DFT results

PET-OMAD-S (machine-learned potential) predicts that BaCaW2O8 (space group I-4m2, tetragonal) has a conventional cell volume of 411.7 Å³ and a number of formula units Z of 2.
SCAN+rVV10 predicts that Mg2SnGeAs2P2 (space group C2) has a conventional cell volume of 392.4 Å³ and a number of formula units Z of 2.
GGA-PBE gives Rb3Cl2Br (space group P-3m1, trigonal) a conventional cell volume of 202.5 Å³, a number of formula units Z of 1 and a volume per atom of 33.76 Å³.
GFN1-xTB (tight binding) predicts that Ga2InP2As (space group Imm2) has a conventional cell volume (12 atoms) of 283.7 Å³ and a volume per atom of 23.64 Å³.
r²SCAN+rVV10 gives NaHoCl4 (space group P2/c, monoclinic) a conventional cell volume (12 atoms) of 316.2 Å³ and a volume per atom of 26.35 Å³.
SevenNet-l3i5 (machine-learned potential) predicts that BaCaRuInO6 (space group F-43m) (remark: not the ground state) has a conventional cell volume of 553.5 Å³, a number of formula units Z of 4 and a volume per atom of 13.84 Å³.
r²SCAN gives LiTbMo2O8 (space group C2) a conventional cell volume (Z = 2) of 295.0 Å³.
r²SCAN predicts that Ag2CdSiSe2Te2 (space group Fmm2, orthorhombic) has a conventional cell volume of 913.9 Å³ and a number of formula units Z of 4.
r²SCAN predicts that NaLaP4O12 (space group P21/c, monoclinic) has a conventional cell volume of 967.0 Å³ and a number of formula units Z of 4.
PET-MAD-S 1.6 (machine-learned potential) gives InAgS (space group Cmme, orthorhombic) a conventional cell volume (Z = 4) of 354.8 Å³.
GGA-PBE predicts that HgCd2SeTe2 (space group I-4m2, tetragonal) has a conventional cell volume of 410.6 Å³ and a number of atoms in the cell of 12.
AM05 predicts that WMo (space group P4/nmm, tetragonal) has a conventional cell volume of 61.86 Å³, a number of atoms in the cell of 4 and a volume per atom of 15.46 Å³.
MACE-MPA-0 (machine-learned potential) gives LaScO2Se (space group Cmcm, orthorhombic) a conventional cell volume of 365.6 Å³, a number of formula units Z of 4 and a volume per atom of 18.28 Å³.
GGA-PBE predicts that YScTaNbO8 (space group P2, monoclinic) has a conventional cell volume of 148.7 Å³ and a number of atoms in the cell of 12.
r²SCAN predicts that Hg6(AsO4)(BO3) (space group R3, rhombohedral) has a conventional cell volume (hexagonal axes, 45 atoms) of 802.8 Å³.
DFT-LDA gives ScF3 (space group R-3c) (remark: doubtful) a conventional cell volume (hexagonal axes) of 376.2 Å³, a number of atoms in the cell of 24 and a volume per atom of 15.68 Å³.